Computed values

Q: What does r2SCAN give for Sr2CaAg intermetallic (Cmcm, no. 63)?
A: The cohesive energy (E_coh) is 2.28 eV per atom and the ρ is 3.36 g/cm3.

Q: What does r2SCAN give for Ti3VMn2 intermetallic (P4/mmm, no. 123)?
A: The cohesive energy (E_coh) is 4.25 eV per atom.

Q: What does r2SCAN+rVV10 give for gold iodide (AuI5) (C2/c, no. 15)?
A: The cohesive energy (E_coh) is 1.87 eV per atom, the ρ is 5.91 g/cm3 and the SOC-corrected formation energy is -0.025 eV per atom.

Measurements on SnSe (Pnma) find a cohesive energy of 619 kJ/mol (heats of formation).
Task: estimate the AFQMC result for SnSe (P21/m).
Answer: cohesive energy (E_coh) 3.478 eV per atom

Q: What does r2SCAN give for barium iridium osmium oxide (Ba2IrOs3O12) (C2, no. 5)?
A: The cohesive energy (E_coh) is 5.46 eV per atom, the ρ is 7.88 g/cm3 and the SOC-corrected formation energy is -1.600 eV per atom.

Q: What does r2SCAN give for lithium magnesium plutonium oxide (Li2MgPuO4) (I-4m2, no. 119)?
A: The cohesive energy (E_coh) is 5.17 eV per atom and the ρ is 6.60 g/cm3.

Task: estimate the r2SCAN result for CaCo2In5 intermetallic (Immm, no. 71).
Answer: cohesive energy (E_coh) 2.99 eV per atom and ρ 6.96 g/cm3

Task: estimate the r2SCAN result for cerium iron indium sulfide (Ce3FeInS7) (P63, no. 173).
Answer: cohesive energy (E_coh) 5.06 eV per atom and ρ 4.88 g/cm3

Q: What does r2SCAN give for Br1 N1 O1 Pu2 (C2/m, no. 12)?
A: The cohesive energy (E_coh) is 5.42 eV per atom, the ρ is 9.65 g/cm3 and the SOC-corrected formation energy is -2.306 eV per atom.

Q: What does AFQMC give for beryllium copper gallium selenide (Be2CuGaSe4) (I-42m, no. 121)?
A: The cohesive energy (E_coh) is 3.791 eV per atom.

In experiments on La2Te3 (I-43d), the cohesive energy is 4.76 eV per atom (heats of formation).
Q: What does r2SCAN+rVV10 give for lanthanum telluride (La2Te3) (Pnma, no. 62) (no spin)?
A: The cohesive energy (E_coh) is 5.08 eV per atom.

In experiments on YCo5 (P6/mmm), the density is 7.6 g/cm³ (X-ray density).
Task: estimate the r2SCAN result for CaCu5-type YCo5.
Answer: cohesive energy (E_coh) 4.70 eV per atom and ρ 7.71 g/cm3

Q: What does AFQMC give for H1 K1 Na1 Sb1 (P3m1, no. 156)?
A: The cohesive energy (E_coh) is 2.132 eV per atom.

Q: What does r2SCAN+rVV10 give for Se4 Te1 Tl2 (C2/m, no. 12)?
A: The cohesive energy (E_coh) is 2.80 eV per atom, the ρ is 6.94 g/cm3 and the SOC-corrected formation energy is -0.183 eV per atom.

Q: What does r2SCAN+rVV10 give for sodium neptunium selenide (Na4NpSe5) (I4/m, no. 87)?
A: The cohesive energy (E_coh) is 3.53 eV per atom, the ρ is 4.88 g/cm3 and the SOC-corrected formation energy is -1.245 eV per atom.

Task: estimate the r2SCAN+rVV10 result for NaAuUSe3 (Cmcm).
Answer: cohesive energy (E_coh) 4.30 eV per atom, ρ 7.77 g/cm3 and SOC-corrected formation energy -1.116 eV per atom